We ran r2SCAN, with independent particles on CaO6SbSr2 (#14) and found that its thin-film extinction coefficient (k) at λ = 193 nm is 0.40 and its optical constant n of the film at a wavelength of 193 nm is 2.17.